Within r2SCAN, MgBC [P-6m2, no. 187] is found to have a least plasma energy over polarisations of 7.67 eV, a share of sunlight that a flat surface absorbs of 12 %, a plasmonic quality −ε1/ε2 at 633 nm of 13.01, a reflectance at 633 nm of 96 %, a transmittance of daylight through a film 10 nm thick of 74 % and a contrast of the reflectance between polarisations at 633 nm of 2 points.

Within PBE, Li2PdPt [P-6m2, no. 187] (wavelength: 633, thickness: 10) is found to have a least plasma energy over polarisations of 3.30 eV, a reflectance at 633 nm of 60 %, a plasmonic quality −ε1/ε2 at 633 nm of 0.54, a lightness L* of 81, a redness a* of -1 and a yellowness b* of 4.

YNiAl4Ge2 [R-3m, no. 166] (wavelength: 633, thickness: 10) was studied in r2SCAN, where its least plasma energy over polarisations equals 2.70 eV, its reflectance at 633 nm equals 48 %, its plasmonic quality −ε1/ε2 at 633 nm equals 0.00, its lightness L* equals 77, its redness a* equals -3 and its yellowness b* equals 2.

Within r2SCAN, Hf3TaN5 [Cm, no. 8] (wavelength: 633, thickness: 10) is found to have a least plasma energy over polarisations of 3.70 eV, a ratio of the second-greatest to the greatest of the three principal plasma energies of 0.71, a width of the clear window above the lowest plasmon of 0.00 eV, a reflectance at 633 nm of 40 %, a plasmonic quality −ε1/ε2 at 633 nm of 0.00 and a lightness L* of 59.

Within r²SCAN+rVV10, CaTaN2 [R-3m, no. 166] is found to have a least plasma energy over polarisations of 3.98 eV, a share of sunlight that a flat surface absorbs of 50 %, a plasmonic quality −ε1/ε2 at 1550 nm of 4.71, a reflectance at 1550 nm of 93 %, a transmittance of daylight through a film 10 nm thick of 57 % and a contrast of the reflectance between polarisations at 1550 nm of 3 points.

Within r2SCAN, SrCuGe [P6_3/mmc, no. 194] is found to have a least plasma energy over polarisations of 1.06 eV, a share of sunlight that a flat surface absorbs of 41 %, a plasmonic quality −ε1/ε2 at 555 nm of 0.41, a reflectance at 555 nm of 65 % and a contrast of the reflectance between polarisations at 555 nm of 37 points.

Within PBEsol, CaBC7 [P-6m2, no. 187] (wavelength: 633, thickness: 10) is found to have a least plasma energy over polarisations of 2.82 eV, a ratio of the second-greatest to the greatest of the three principal plasma energies of 1, a width of the clear window above the lowest plasmon of 0.00 eV, a reflectance at 633 nm of 11 %, a plasmonic quality −ε1/ε2 at 633 nm of 0.00 and a lightness L* of 50.

Within PBEsol, Li2Hg3 [P4/mbm] (wavelength: 300, thickness: 10) is found to have a least plasma energy over polarisations of 5.76 eV, a ratio of the second-greatest to the greatest of the three principal plasma energies of 0.80, a reflectance at 300 nm of 72 %, a plasmonic quality −ε1/ε2 at 300 nm of 1.98, a lightness L* of 88 and a redness a* of 4.

Within r2SCAN, MgB [P6_3/mmc, no. 194] is found to have a least plasma energy over polarisations of 4.22 eV.

Within r2SCAN, NaCu2S2 [P-3m1, no. 164] is found to have a least plasma energy over polarisations of 1.55 eV, a share of sunlight that a flat surface absorbs of 59 % and a ratio of the second-greatest to the greatest of the three principal plasma energies of 1.

W2ReOs4BeB2 [P4/mbm, no. 127] (wavelength: 633, thickness: 10) was studied in r2SCAN, where its least plasma energy over polarisations equals 2.00 eV, its ratio of the second-greatest to the greatest of the three principal plasma energies equals 0.33, its reflectance at 633 nm equals 54 %, its plasmonic quality −ε1/ε2 at 633 nm equals 0.00, its lightness L* equals 78 and its redness a* equals 0.00.

Within r²SCAN+rVV10, ZrSCl [Cmcm, no. 63] is found to have a least plasma energy over polarisations of 0.22 eV, a share of sunlight that a flat surface absorbs of 57 %, a plasmonic quality −ε1/ε2 at 633 nm of 0.00 and a reflectance at 633 nm of 40 %.

Sc3RuC4 [Immm, no. 71] was studied in r2SCAN, where its least plasma energy over polarisations equals 1.74 eV, its share of sunlight that a flat surface absorbs equals 53 %, its plasmonic quality −ε1/ε2 at 633 nm equals 0.00, its reflectance at 633 nm equals 45 % and its share of daylight that a film 10 nm thick passes equals 28 %.

Within r2SCAN, Li2Sb [F-43m, no. 216] is found to have a least plasma energy over polarisations of 5.44 eV, a share of sunlight that a flat surface absorbs of 31 %, a plasmonic quality −ε1/ε2 at 555 nm of 1.64, a reflectance at 555 nm of 59 %, a transmittance of daylight through a film 10 nm thick of 87 % and a contrast of the reflectance between polarisations at 555 nm of 0 points.

Within r2SCAN, Sc2ZrS4 [Cmmm, no. 65] is found to have a least plasma energy over polarisations of 3.82 eV, a share of sunlight that a flat surface absorbs of 59 %, a plasmonic quality −ε1/ε2 at 633 nm of 0.00, a reflectance at 633 nm of 13 %, a transmittance of daylight through a film 10 nm thick of 83 % and a contrast of the reflectance between polarisations at 633 nm of 8 points.

Within r2SCAN, Pt2ZnIn2Sn [P-4m2, no. 115] (wavelength: 633, thickness: 10) is found to have a least plasma energy over polarisations of 6.78 eV, a reflectance at 633 nm of 78 %, a plasmonic quality −ε1/ε2 at 633 nm of 1.90, a lightness L* of 84, a redness a* of 1 and a yellowness b* of 28.

ScAl2B6 [P6/mmm, no. 191] (wavelength: 555, thickness: 10) was studied in PBEsol, where its least plasma energy over polarisations equals 5.55 eV, its ratio of the second-greatest to the greatest of the three principal plasma energies equals 0.90, its reflectance at 555 nm equals 31 %, its plasmonic quality −ε1/ε2 at 555 nm equals 0.00, its lightness L* equals 64 and its redness a* equals 10.

Rb6HCl3 [P3m1, no. 156] was studied in r2SCAN, where its least plasma energy over polarisations equals 0.00 eV, its share of sunlight that a flat surface absorbs equals 64 %, its plasmonic quality −ε1/ε2 at 633 nm equals 0.00, its reflectance at 633 nm equals 18 % and its contrast of the reflectance between polarisations at 633 nm equals 50 points.

SrPd2Al2 [I4/mmm] (wavelength: 633, thickness: 10) was studied in PBEsol, where its least plasma energy over polarisations equals 5.59 eV, its reflectance at 633 nm equals 79 %, its plasmonic quality −ε1/ε2 at 633 nm equals 1.96, its lightness L* equals 87, its redness a* equals -4 and its yellowness b* equals 24.

CaAc2Te7 [Pmmn] was studied in r²SCAN+rVV10, where its least plasma energy over polarisations equals 0.13 eV, its share of sunlight that a flat surface absorbs equals 46 %, its plasmonic quality −ε1/ε2 at 555 nm equals 0.59, its reflectance at 555 nm equals 62 % and its contrast of the reflectance between polarisations at 555 nm equals 57 points.

Within r2SCAN, Li2Lu5H2Te6 [P-3m1, no. 164] (wavelength: 633, thickness: 10) is found to have a least plasma energy over polarisations of 2.53 eV, a ratio of the second-greatest to the greatest of the three principal plasma energies of 1, a reflectance at 633 nm of 16 %, a plasmonic quality −ε1/ε2 at 633 nm of 0.00, a lightness L* of 50 and a redness a* of 1.

LuTl3 [Pm-3m, no. 221] (wavelength: 633, thickness: 10) was studied in r2SCAN, where its least plasma energy over polarisations equals 6.96 eV, its reflectance at 633 nm equals 80 %, its plasmonic quality −ε1/ε2 at 633 nm equals 1.42, its lightness L* equals 89, its redness a* equals 1 and its yellowness b* equals 7.

Within r2SCAN, LiCuSb [P4/nmm, no. 129] is found to have a least plasma energy over polarisations of 4.02 eV, a share of sunlight that a flat surface absorbs of 40 %, a plasmonic quality −ε1/ε2 at 555 nm of 0.83, a reflectance at 555 nm of 48 %, a transmittance of daylight through a film 10 nm thick of 79 % and a contrast of the reflectance between polarisations at 555 nm of 39 points.

Sc3Ti2N5 [I4/mmm, no. 139] was studied in r2SCAN, where its least plasma energy over polarisations equals 4.17 eV, its share of sunlight that a flat surface absorbs equals 50 %, its plasmonic quality −ε1/ε2 at 633 nm equals 0.00, its reflectance at 633 nm equals 11 %, its transmittance of daylight through a film 10 nm thick equals 70 % and its contrast of the reflectance between polarisations at 633 nm equals 3 points.